Compound; Space group; Method; Result
YCo2GaC; Cmcm, orthorhombic; r2SCAN meta-GGA; "crystal density 7.01 g/cm³; cohesive energy 5.15 eV/atom; total density of states (TDOS) at EF 0.53 per eV per atom"
SrMg6Ga2; P4/mmm, tetragonal; r2SCAN meta-GGA; ρλ along the worst axis 16.8 ×10⁻¹⁶ Ω m²